Within r²SCAN, Li3Ni2OsO6 (C2/m) is found to have a D$_{calc}$ of 6.47 g/cm³, an energy relative to competing phases of -7 meV atom⁻¹ and an atomisation energy per atom of 4.86 eV per atom.

Within r²SCAN, Sr(HF)2(HF2)F (Cmce) is found to have a D$_{calc}$ of 3.15 g/cm³, an energy relative to competing phases of 10 meV atom⁻¹ and an atomisation energy per atom of 4.01 eV per atom.

KAlO2 (P41212) was studied in r²SCAN, where its D$_{calc}$ equals 2.79 g/cm³ and its atomisation energy per atom equals 5.33 eV per atom.

OsMgB$_{4}$ (Cmmm, No. 65) was studied in PBE, where its D$_{calc}$ equals 7.45 g/cm³, its energy relative to competing phases equals 42 meV atom⁻¹, its atomisation energy per atom equals 5.96 eV per atom and its density of states at the Fermi level equals 0.26 per eV per atom.

Sc$_{2}$C$_{3}$N$_{6}$ (C2/m, No. 12) was studied in r2SCAN+rVV10, where its D$_{calc}$ equals 2.48 g/cm³, its energy relative to competing phases equals 45 meV atom⁻¹ and its atomisation energy per atom equals 6.33 eV per atom.

AlPt$_{2}$Lu$_{2}$ (Immm, No. 71) was studied in r²SCAN, where its D$_{calc}$ equals 12.90 g/cm³, its energy relative to competing phases equals 66 meV atom⁻¹, its atomisation energy per atom equals 5.96 eV per atom and its density of states at the Fermi level equals 0.50 per eV per atom.

Within PBE0, ScTm$_{3}$Te$_{6}$ (C2/m, No. 12) is found to have a D$_{calc}$ of 6.74 g/cm³.

ZrTiCl4 (P-6m2) was studied in r2SCAN+D4, where its D$_{calc}$ equals 3.70 g/cm³ and its energy relative to competing phases equals 5 meV atom⁻¹.

Within PBE, CuNaBr$_{2}$ (R-3m, No. 166) is found to have a D$_{calc}$ of 3.01 g/cm³, an energy relative to competing phases of 32 meV atom⁻¹ and an atomisation energy per atom of 2.72 eV per atom.

BaZnSb2 (I4/mmm) was studied in r²SCAN, where its D$_{calc}$ equals 6.11 g/cm³, its energy relative to competing phases equals 11 meV atom⁻¹, its atomisation energy per atom equals 2.89 eV per atom and its density of states at the Fermi level equals 0.13 per eV per atom. Experimentally, BaZnSb2 (I4/mmm) has a density of 6.12 g/cm³ (SrZnBi2 type, single crystal, X-ray density, X-ray diffraction).

Mn$_{3}$Zn$_{2}$O$_{8}$ (C2/m, No. 12) was studied in r2SCAN+U, where its D$_{calc}$ equals 5.29 g/cm³. When Mn3Zn2O8 (ordered spinel) is measured, the density is 5.06 g/cm³ (X-ray density).

Within r2SCAN+rVV10, Tl$_{2}$IF (R-3m, No. 166) is found to have a D$_{calc}$ of 7.85 g/cm³ and an atomisation energy per atom of 3.00 eV per atom.